Calculated properties

tetragonal RuSmGe [P4/nmm, tetragonal] by hybrid DFT (HSE06) (remark: other calculations of this phase find no net moment) => net magnetic moment 6.01 μB per formula unit
hexagonal NaBr [P6_3/mmc, hexagonal] by DFT (r2SCAN) => magnetic moment 0.00 μB/formula unit